First-principles data

compound  space group  theory  unit-cell volume [Å³]  number of formula units Z
Hf3SnSe7Te  P3m1  r²SCAN+rVV10  315.9  1